With r2SCAN with HSE06 band edges, we obtain for a F_O center in rhombohedral DyRbO2 (#166) (in the growth that favours it most) a ΔEf(q = +1) with the Fermi energy at the VBM of -2.52 eV and a ΔEf(q = 0) with the Fermi energy at the VBM of 2.51 eV.

With r2SCAN with HSE06 band edges, we obtain for a S_O center in tetragonal CuLaOS (#129) (in the growth that favours it most) a ΔEf(q = +2) with the Fermi energy at the VBM of 2.59 eV and a ΔEf(q = 0) with the Fermi energy at the VBM of 2.53 eV.

Calculations on a V_O center in tetragonal Cu2BiLaO2S2 (#99) (in the growth that favours it most) with r2SCAN with HSE06 band edges (remark: further charges may be stable) yield a ΔEf(q = +2) with the Fermi energy at the VBM of 0.24 eV and a ΔEf(q = 0) with the Fermi energy at the VBM of 1.94 eV.

With r2SCAN with HSE06 band edges, we obtain for a V_O center in monoclinic AlScLa2O6 (#14) (site 4e at 0.19 0.01 0.26, in the growth that favours it most) a ΔEf(q = +2) with the Fermi energy at the VBM of -6.15 eV, a ΔEf(q = +1) with the Fermi energy at the VBM of -2.90 eV, a ΔEf(q = 0) with the Fermi energy at the VBM of 1.19 eV, a ΔEf(q = -1) with the Fermi energy at the VBM of 6.64 eV and a ΔEf(q = -2) with the Fermi energy at the VBM of 12.51 eV.

With r2SCAN+rVV10 with HSE06 band edges, we obtain for a F_S center in orthorhombic SnCdAg2Se2S2 (#42) (in the growth that favours it most) a ΔEf(q = +1) with the Fermi energy at the VBM of 0.73 eV and a ΔEf(q = -1) with the Fermi energy at the VBM of 2.13 eV.

Calculations on P on Si's site in stannite Cu2HgSiTe4 (I-42m) (in the growth that favours it most) with r2SCAN+rVV10 with HSE06 band edges yield a ΔEf(q = +1) with the Fermi energy at the VBM of 1.04 eV, a ΔEf(q = 0) with the Fermi energy at the VBM of 1.62 eV and a ΔEf(q = -1) with the Fermi energy at the VBM of 2.53 eV.

Calculations on a Cl_O center in monoclinic In2Sr2O5 (#12) (site 2a at 0 0 0, in the growth that favours it most) with r2SCAN with HSE06 band edges (remark: further charges may be stable) yield a ΔEf(q = 0) with the Fermi energy at the VBM of 2.67 eV.

Calculations on a Te_i center in rhombohedral Nb2Ba4TeO12 (#160) (in the growth that favours it most) with r2SCAN with HSE06 band edges (remark: further charges may be stable) yield a ΔEf(q = +6) with the Fermi energy at the VBM of -8.85 eV and a ΔEf(q = +5) with the Fermi energy at the VBM of -6.35 eV.